With HISS, we obtain for orthorhombic Mo₂IrNi (Pmm2) a volume of 13.6 Å³ per atom.